Calculated properties

Crystal & Symmetry & Method & Remark & Result \\
\hline
orthorhombic PtCoGeSi & Pmn2_1 & HSEsol+SOC & - & unit cell volume 107.9 Å³; number of formula units Z 2 \\
trigonal HgZn3S4 & P3m1 & SevenNet-0 (machine-learned potential) & - & unit cell volume 174.4 Å³; number of formula units Z 1 \\
tetragonal Ti5Se4 & I4/m & PBEsol & - & unit cell volume (18 atoms) 315.3 Å³; volume per atom 17.51 Å³ \\
tetragonal ZnMnCrTe3 & I4mm & r2SCAN+rVV10 & - & unit cell volume (12 atoms) 282.4 Å³ \\
orthorhombic V6Mo3ZnW2 & Immm & r2SCAN+SOC & - & unit cell volume (Z = 2) 341.7 Å³ \\
cubic Rb2AgCuF6 & Fm-3m & r²SCAN & - & unit cell volume 606.8 Å³; number of atoms in the cell 40; volume per atom 15.17 Å³ \\
tetragonal InGaP2 & P4/mmm & PBEsol & - & unit cell volume 74.39 Å³; number of formula units Z 1; volume per atom 18.60 Å³ \\
tetragonal TaPt9Zn2 & P4/mmm & r²SCAN & - & unit cell volume 180.5 Å³; number of formula units Z 1 \\
orthorhombic Ca2TiSnO6 & Pmm2 & rigid-ion Morse (force field) & doubtful & unit cell volume 121.9 Å³; number of formula units Z 1; volume per atom 12.19 Å³ \\
FeSi-type cobalt monosilicide & - & SevenNet-0+D3(BJ) (machine-learned potential) & - & unit cell volume 84.28 Å³; number of formula units Z 4 \\
hexagonal MgPdGa & P-6m2 & HSE12 & - & unit cell volume (Z = 1) 49.36 Å³ \\
HfZrRu2 & Fm-3m & r²SCAN & - & unit cell volume 273.3 Å³; number of formula units Z 4 \\
Na2LiRh3S6 & R-3 & HSE06 & - & unit cell volume (hexagonal axes) 615.5 Å³; number of formula units Z 3 \\
orthorhombic HfSc3Co2 & Fmm2 & CHGNet 0.3.0 (machine-learned potential) & - & unit cell volume 440.4 Å³; number of formula units Z 4 \\
rhombohedral Ba3SiS2O3 & R3m & r²SCAN & - & unit cell volume (hexagonal axes) 636.0 Å³; number of formula units Z 3 \\
monoclinic NaBa2Sr2SiS4 & P2 & r²SCAN & - & unit cell volume (40 atoms) 1186 Å³; volume per atom 29.65 Å³ \\
Pb3CdSe4 & C2/m & GFN1-xTB (tight binding) & - & unit cell volume (Z = 2) 409.6 Å³ \\
monoclinic La4AgPdSn8 & Cm & PET-OMat-S (machine-learned potential) & - & unit cell volume (Z = 2) 781.3 Å³ \\
hexagonal Rb3MgNi2F9 & P6_3/mmc & PBE+U & - & unit cell volume 438.9 Å³; number of atoms in the cell 30 \\
cubic In4BiAs3 & P-43m & r2SCAN+rVV10 & - & unit cell volume (Z = 1) 243.0 Å³ \\
orthorhombic PbSO4 (lead sulphate) & Cmcm & r2SCAN+rVV10 & - & unit cell volume (Z = 4) 357.8 Å³ \\
orthorhombic CS2 (carbon disulphide) & Cmce & r2SCAN+D4 & - & unit cell volume (12 atoms) 313.1 Å³ \\
monoclinic Na2TlAg3Br6 & C2/m & r2SCAN+rVV10 & - & unit cell volume 630.2 Å³; number of formula units Z 2 \\
hexagonal Na2Hg2CSe & P-6m2 & MACE-MPA-0 (machine-learned potential) & - & unit cell volume (6 atoms) 136.7 Å³; volume per atom 22.79 Å³ \\